Q: What does DFT (r2SCAN) give for Ni4ZrLuB [F-43m, #216]?
A: The cell volume V (Z = 4) is 403.5 Å³.

Task: estimate the DFT (LDA) result for TiMo3S4Se4 [Pmm2].
Answer: cell volume (Z = 1) 220.6 Å³ and volume per atom 18.38 Å³

Task: estimate the PBE+D3(BJ) result for MoVS3Se [P3m1, #156].
Answer: volume of the conventional unit cell (Z = 1) 105.3 Å³

Task: estimate the BEEF-vdW result for Sc4Ni6SnGe3 [Pm].
Answer: conventional cell volume 220.6 Å³ and number of atoms in the cell 14

Q: What does r²SCAN+D3(BJ) give for GeRhTe3 [R-3, #148]?
A: The cell volume V (hexagonal axes, Z = 6) is 800.8 Å³.

Task: estimate the DFT (r2SCAN) result for AlBa2AsO6 [Fm-3m, #225].
Answer: unit cell volume 472.4 Å³ and number of formula units Z 4

Task: estimate the DFT-PBEsol result for GaIn3Ca2Te8 [Pm, #6].
Answer: cell volume V 451.5 Å³ and number of formula units Z 1

Task: estimate the hybrid DFT (HSE06) result for HfSrNaSbO6 [F-43m, #216].
Answer: unit-cell volume 517.6 Å³ and number of formula units Z 4

Task: estimate the DFT (r2SCAN) result for MoV3Ge8 [Immm, #71].
Answer: unit cell volume 350.9 Å³, number of atoms in the cell 24 and volume per atom 14.62 Å³

Task: estimate the hybrid DFT (HSE06) result for Sn2ZnO5 [Cmcm, #63].
Answer: unit cell volume 417.0 Å³ and number of atoms in the cell 32

Task: estimate the r²SCAN+U result for VUCr2O8 [Cmmm, #65].
Answer: volume of the conventional unit cell (24 atoms) 262.8 Å³ and volume per atom 10.95 Å³

Task: estimate the DFT (r2SCAN) result for Ca2TeF2 [P-3m1, #164].
Answer: unit-cell volume (Z = 1) 104.3 Å³

Task: estimate the DFT (LDA) result for PbP [P-3m1, #164].
Answer: unit-cell volume 92.54 Å³ and number of formula units Z 2

Task: estimate the DFT (r2SCAN) result for Fe7Nb2Ta4H3 [R32, #155].
Answer: cell volume V (hexagonal axes, Z = 3) 591.8 Å³

Task: estimate the MS1 result for FeRhCaP2 [F222, #22].
Answer: unit cell volume 298.0 Å³, number of formula units Z 4 and volume per atom 14.90 Å³

Task: estimate the hybrid DFT (HSE06) result for Ca2CuO2Cl2 [I4/mmm].
Answer: unit cell volume (Z = 2) 233.0 Å³

Task: estimate the DFT-PBEsol result for AlIn2BAs4 [Amm2, #38].
Answer: unit cell volume 363.5 Å³ and number of formula units Z 2

Q: What does DFT (r2SCAN) give for InAg3Ca [I4mm, #107]?
A: The unit cell volume (10 atoms) is 226.4 Å³.

Q: What does PET-OMat-S (machine-learned potential) give for GaAlSc2N4 [R3m, #160]?
A: The unit cell volume (hexagonal axes) is 247.7 Å³, the number of formula units Z is 3 and the volume per atom is 10.32 Å³.

Q: What does r²SCANh give for Ga28As6P21N [R3]?
A: The volume of the unit cell (hexagonal axes, Z = 3) is 3400 Å³ and the volume per atom is 20.24 Å³.

Task: estimate the DFT-PBEsol result for Lu3K3Se4S2 [C2/m, #12].
Answer: unit cell volume 632.7 Å³, number of atoms in the cell 24 and volume per atom 26.36 Å³

Task: estimate the r²SCAN+rVV10 result for LaSi2P6 [Cmc21].
Answer: conventional cell volume 2988 Å³ and number of atoms in the cell 144

Q: What does DFT (r2SCAN) give for SnSrC [P4/nmm, #129]?
A: The volume of the unit cell (6 atoms) is 139.2 Å³ and the volume per atom is 23.20 Å³.

Q: What does DFT-PBEsol give for VMoN2 [Pmm2]?
A: The volume of the conventional unit cell is 36.50 Å³, the number of formula units Z is 1 and the volume per atom is 9.126 Å³.

Task: estimate the DFT-PBEsol result for AlAgRb2Cl6 [Fm-3m, #225].
Answer: unit cell volume 996.7 Å³, number of atoms in the cell 40 and volume per atom 24.92 Å³

Task: estimate the DFT (r2SCAN) result for In10HgCs8 [P4/nnc, #126].
Answer: unit cell volume 1825 Å³ and number of atoms in the cell 38

Q: What does DFT (r2SCAN) give for C15 Cr2Ti?
A: The unit cell volume is 317.8 Å³ and the number of formula units Z is 8.

Task: estimate the DFT (r2SCAN) result for SnAlPd6Ba2 [C2/m, #12].
Answer: cell volume V 460.0 Å³, number of atoms in the cell 20 and volume per atom 23.00 Å³

Task: estimate the optB88-vdW result for ThOSe [P4/nmm, #129].
Answer: unit cell volume 116.1 Å³, number of formula units Z 2 and volume per atom 19.35 Å³

Q: What does DFT (r2SCAN) give for Zr3Hf4SbO16 [P1, #1]?
A: The unit cell volume (Z = 4) is 1110 Å³.

Q: What does hybrid DFT (HSE06) give for Y2SbSe [C2/m]?
A: The cell volume V is 214.2 Å³ and the number of formula units Z is 2.

Task: estimate the LAK result for orthorhombic MnEuO3.
Answer: volume of the unit cell 232.4 Å³ and number of formula units Z 4